DFT results

[r2SCAN] MgZnAl6 (Amm2): single-crystal elastic constant C11 = 118 GPa, single-crystal elastic constant C12 = 63.8 GPa, single-crystal elastic constant C13 = 66.3 GPa, single-crystal elastic constant C22 = 119 GPa, single-crystal elastic constant C23 = 55.4 GPa, single-crystal elastic constant C33 = 118 GPa
[r2SCAN] monoclinic Pd6Pt3Sn (P21/m), neutral vacant Sn site, Sn-rich: unrelaxed defect formation energy = 2.62 eV, Δμ_tot = 0.0 μ_B
[DD-r2SCANH with spin-orbit coupling] trigonal MgZn2P2 (P-3m1): calculated E_gap = 1.37 eV
[r2SCAN+rVV10] triclinic C14H13CuN5O2 (P-1): ΔHf = -0.04 eV per atom